Simulation summary

C2/c Ba2ZnO3(001) on Fd-3m Ge(100) | r²SCAN+rVV10 | work of separation 1.26 J/m² | shortest distance across 1.87 Å | interface dipole -2.29 eV
hexagonal ScAl3C3(0001)/cubic K2SnCl6(111) interface | r²SCAN+rVV10 | work of separation 1.45 J/m² | shortest distance across 2.53 Å
C2/m AlNbO4(001) on P-6m2 InSe(0001) | r²SCAN+rVV10 | work of separation 0.26 J/m² | shortest distance across 3.24 Å | interface dipole -0.09 eV
Cr(110) on a Ga2O3(010) (β-gallia type) substrate | r²SCAN+rVV10 (remark: the interface didn't stay intact; this method failed a lab check: a work of adhesion's change between two substrates) | work of separation 3.18 J/m² | work of adhesion (at most twice the metal's surface energy) 3.18 J/m² | contact angle 89 degrees
cubic GaP(111)B/cubic CeO2(111) interface, lattice match 2 | r²SCAN+rVV10 | work of separation 0.987 J/m² | shortest distance across 1.80 Å | interface dipole 0.373 eV
tetragonal TiAl(101)/hexagonal SrAg5(0001) interface | r²SCAN+rVV10 | work of separation 2.55 J/m² | shortest distance across 2.72 Å | contact potential 0.24 eV
CoAl(110) on a FeB-type HfSi(210) substrate | r²SCAN+rVV10 | work of separation 3.22 J/m² | work of adhesion (at most twice the metal's surface energy) 3.22 J/m² | contact angle 78 degrees | spacing 1.82 Å
rhombohedral Y2C(0001)/cubic ZrO2(111) interface | r²SCAN+rVV10 (remark: this method failed a lab check: work of separation) | work of separation 1.86 J/m²
hexagonal Ti2AlC(0001)/CrB-type TaB(010) interface | r²SCAN+rVV10 | work of separation 4.79 J/m² | shortest distance across 2.20 Å | contact potential -0.23 eV
fcc Pd(100)/orthorhombic Bi2TeO6(010) interface | r²SCAN+rVV10 (remark: this method failed a lab check: work of separation) | work of separation 1.66 J/m²
rhombohedral LaCuO3(11-20)/hexagonal TaSi2(10-10) interface | r²SCAN+rVV10 | work of separation 4.26 J/m² | shortest distance across 1.64 Å | contact potential 2.12 eV
Fm-3m NbN(100) on Pmmn Cu3Sn(001) | r²SCAN+rVV10 | work of separation 1.44 J/m² | shortest distance across 2.22 Å | contact potential -1.63 eV
trigonal HfS2(0001)/cubic K2Pt(111) interface | r²SCAN+rVV10 | work of separation 0.42 J/m² | shortest distance across 3.03 Å | interface dipole 2.67 eV
tetragonal YB4(001)/L12 Ni3Si(100) interface | r²SCAN+rVV10 | work of separation 4.78 J/m² | shortest distance across 1.93 Å | contact potential -0.562 eV
I41/amd Sn(101) on Cmcm NiB(010) | r²SCAN+rVV10 | work of separation 1.77 J/m² | shortest distance across 2.55 Å | contact potential -0.860 eV
rhombohedral Y2C(0001)/half-Heusler YPtSb(110) interface | r²SCAN+rVV10 (remark: this method failed a lab check: work of separation) | work of separation 2.25 J/m²
cubic CrN(100)/tetragonal SrHCl(001) interface | r²SCAN+rVV10 | work of separation 0.52 J/m² | shortest distance across 2.60 Å | interface dipole 0.51 eV
P42/mnm SnO2(100) on P4mm BaTiO3(110) | r²SCAN+rVV10 | work of separation 1.93 J/m² | shortest distance across 1.93 Å | interface dipole 1.61 eV
cubic CsF(100)/cubic Mg3NF3(100) interface | r²SCAN+rVV10 | work of separation 1.46 J/m² | shortest distance across 1.97 Å | interface dipole -1.58 eV
C2/m Ga4GeO8(001) on I-42d AgAlTe2(110) | r²SCAN+rVV10 | work of separation 1.22 J/m² | shortest distance across 1.78 Å | interface dipole 0.63 eV
orthorhombic RuP2(010)/cubic CuCl(110) interface | r²SCAN+rVV10 | work of separation 1.40 J/m² | shortest distance across 2.16 Å | interface dipole 0.29 eV
Pn-3m Ag2O(110) on I41/amd ScVO4(101) | r²SCAN+rVV10 | work of separation 1.22 J/m² | shortest distance across 2.05 Å | interface dipole -0.102 eV
R3m NiS(02-21) on Cmcm YGe(111) | r²SCAN+rVV10 | work of separation 2.35 J/m² | shortest distance across 2.44 Å | contact potential 1.63 eV
InSe(0001) [P-6m2]/tetragonal BaTiO3(100) interface | r²SCAN+rVV10 | work of separation 0.34 J/m² | shortest distance across 3.07 Å | interface dipole -0.24 eV